DFT results

1. Mg$_4$Co$_2$Pd$_5$Sb$_4$ (magnesium cobalt palladium antimonide) (P-42m, tetragonal), double counting: fixed, bands: r2scan, kelvin: 600: r2SCAN+DMFT at 600 K with a fixed double counting magnetic ions' share of the states at the poorer edge of the gap by DMFT, taken as 0 if there is no gap or a wide band sets it 0.00 %
2. TaVC (tantalum vanadium carbide) (P3m1, trigonal): r2SCAN+DMFT at 600 K with a fixed double counting magnetic ions' share of the states at the poorer edge of the gap by DMFT, taken as 0 if there is no gap or a wide band sets it 0.00 %
3. Fe-Ni compound Fe$_7$Ni$_5$ (P4/mmm, tetragonal), double counting: fixed, bands: pbesol, kelvin: 600: PBEsol+DMFT at 600 K with a fixed double counting magnetic ions' share of the states at the poorer edge of the gap by DMFT, taken as 0 if there is no gap or a wide band sets it 0.00 %, mean lasting moment of the Fe atoms by DMFT 2.05 μB
4. Ti2NbSi (Cmcm), j: 0.0, double counting: fixed, bands: r2scan, kelvin: 600: r2SCAN+DMFT at 600 K with J = 0 eV and a fixed double counting magnetic ions' share of the states at the poorer edge of the gap by DMFT, taken as 0 if there is no gap or a wide band sets it 0.00 %
5. Co-Ni-Cu-Be compound Co$_2$NiCuBe$_3$ (I4mm, tetragonal), double counting: fixed, bands: r2scan, kelvin: 600: r2SCAN+DMFT at 600 K with a fixed double counting magnetic ions' share of the states at the poorer edge of the gap by DMFT, taken as 0 if there is no gap or a wide band sets it 0.00 %
6. Lu-Mn-Ru compound Lu$_2$Mn$_3$Ru (P6$_3$/mmc, hexagonal), double counting: fixed, kelvin: 600: PBEsol+DMFT at 600 K with a fixed double counting magnetic ions' share of the states at the poorer edge of the gap by DMFT, taken as 0 if there is no gap or a wide band sets it 0.00 %
7. D019 Fe$_3$Ge, double counting: fixed, kelvin: 600: r2SCAN+DMFT at 600 K with a fixed double counting magnetic ions' share of the states at the poorer edge of the gap by DMFT, taken as 0 if there is no gap or a wide band sets it 0.00 %
8. Sm$_2$PtGe$_2$ (samarium platinum germanide) (C2/m, monoclinic): PBEsol+DMFT at 600 K with a fixed double counting (remark: 4f levels left out) magnetic ions' share of the states at the poorer edge of the gap by DMFT, taken as 0 if there is no gap or a wide band sets it 0.00 %
9. Nb$_2$Fe$_3$Si (niobium iron silicide) (P6$_3$/mmc, hexagonal), double counting: fixed, bands: pbesol, kelvin: 600: PBEsol+DMFT at 600 K with a fixed double counting magnetic ions' share of the states at the poorer edge of the gap by DMFT, taken as 0 if there is no gap or a wide band sets it 0.00 %
10. Ta-Re-Mn compound Ta$_2$ReMn (Fm-3m, cubic), double counting: fixed, bands: r2scan, kelvin: 600: r2SCAN+DMFT at 600 K with a fixed double counting magnetic ions' share of the states at the poorer edge of the gap by DMFT, taken as 0 if there is no gap or a wide band sets it 0.00 %
11. ZrTi2Cr3Ge3 (Amm2), double counting: fixed, bands: pbesol, kelvin: 600: PBEsol+DMFT at 600 K with a fixed double counting magnetic ions' share of the states at the poorer edge of the gap by DMFT, taken as 0 if there is no gap or a wide band sets it 0.00 %
12. Ti$_{17}$CrO$_3$ (titanium chromium oxide) (R3m, rhombohedral), double counting: fixed, bands: r2scan, kelvin: 600: r2SCAN+DMFT at 600 K with a fixed double counting magnetic ions' share of the states at the poorer edge of the gap by DMFT, taken as 0 if there is no gap or a wide band sets it 0.00 %
13. Zr$_5$NiSb$_3$ (zirconium nickel antimonide) (P6$_3$/mcm, hexagonal), double counting: fixed, bands: r2scan, kelvin: 600: r2SCAN+DMFT at 600 K with a fixed double counting magnetic ions' share of the states at the poorer edge of the gap by DMFT, taken as 0 if there is no gap or a wide band sets it 0.00 %
14. CrTi$_2$N$_3$ (chromium titanium nitride) (Immm, orthorhombic), double counting: following, bands: r2scan, kelvin: 600: r2SCAN+DMFT at 600 K magnetic ions' share of the states at the poorer edge of the gap by DMFT, taken as 0 if there is no gap or a wide band sets it 0.00 %
15. NaMn$_4$N$_4$ (sodium manganese nitride) (I4/m, tetragonal), double counting: fixed, bands: r2scan, kelvin: 600: r2SCAN+DMFT at 600 K with a fixed double counting magnetic ions' share of the states at the poorer edge of the gap by DMFT, taken as 0 if there is no gap or a wide band sets it 0.00 %
16. A-site-ordered perovskite BaLaCo$_2$O$_6$ (P4/mmm, tetragonal), double counting: following, bands: pbesol, kelvin: 600: PBEsol+DMFT at 600 K magnetic ions' share of the states at the poorer edge of the gap by DMFT, taken as 0 if there is no gap or a wide band sets it 0.00 %